Mg3Ag6Zn (P4mm)
functional: DFT (r2SCAN)
principal plasma energy ratio ħω_p,mid/ħω_p,max: 1
solar absorptance αs (flat surface): 16 %
visible light transmission (VLT) at 200 nm film thickness: 0.00 %
−ε′/ε″ (555 nm): 0.90
reflectance R at λ = 555 nm: 66 %
555 nm reflectivity contrast between light polarizations: 8 points